Computed values

We ran DFT-r2SCAN on Cu5AgAl6 in P2/m and found that its colour CIELAB (L*) is 88, its colour CIELAB (a*) is 0.00, its colour CIELAB (b*) is -2 and its colour CIELAB (C*) is 2.
We ran DFT-r2SCAN on MgGa₂Al₃ intermetallic in C2/m and found that its colour CIELAB (L*) is 95, its colour CIELAB (a*) is 0.00, its colour CIELAB (b*) is 0.00 and its colour CIELAB (C*) is 0.00.